Computed values

[r2SCAN+D3] rock-salt strontium monosulfide [Fm-3m, No. 225]: volume of the unit cell (Z = 4) = 217.1 Å³
[DFT (r2SCAN)] ScHf2Al3 [Imma, No. 74]: cell volume = 450.7 Å³, number of formula units Z = 4
[DFT (r2SCAN)] Mg6ZnBe5Si6O24 [P1, No. 1]: cell volume V = 451.9 Å³, number of atoms in the cell = 42
[DFT (r2SCAN)] CsAlTiO4 [Imm2, No. 44]: unit cell volume = 515.2 Å³, number of atoms in the cell = 28, volume per atom = 18.40 Å³
[DFT (PBEsol)] wurtzite indium monoarsenide [P63mc, No. 186]: conventional cell volume = 113.0 Å³, number of atoms in the cell = 4
[DFT (PBE)] PbCdSSe [P3m1, No. 156]: unit cell volume (4 atoms) = 101.8 Å³, volume per atom = 25.46 Å³
[DFT (PBEsol)] Hf3AlP [Cmcm, No. 63]: volume of the unit cell = 385.9 Å³, number of formula units Z = 4
[hybrid DFT (HSE06)] AgAl7 [Cmmm, No. 65]: cell volume V (16 atoms) = 264.4 Å³, volume per atom = 16.53 Å³
[DFT (PBEsol)] WGe [P213, No. 198]: unit cell volume (Z = 4) = 121.6 Å³, volume per atom = 15.19 Å³
[PET-MAD-S 1.6 (machine-learned potential)] phenacite-type trigermanium tetranitride: volume of the unit cell = 172.3 Å³, number of atoms in the cell = 14
[r2SCAN+rVV10] CoRhSi2 [P21]: conventional cell volume (8 atoms) = 93.68 Å³, volume per atom = 11.71 Å³
[DFT (r2SCAN)] tungsten tetraboride [P63/mmc, No. 194]: volume of the unit cell (Z = 2) = 82.60 Å³, volume per atom = 8.260 Å³